In3GaN4 (Cm) by DFT (LDA) -> cell volume 227.2 Å³, number of atoms in the cell 16
intermetallic Sr2PtSn6 (Amm2) by DFT (r2SCAN) -> cell volume (Z = 2) 521.5 Å³
GeH3Cl (Cmc21) by r2SCAN+D4 -> cell volume 322.0 Å³, number of formula units Z 4, volume per atom 16.10 Å³
ScSnIO6 (P312) by MS1 -> cell volume 129.8 Å³, number of formula units Z 1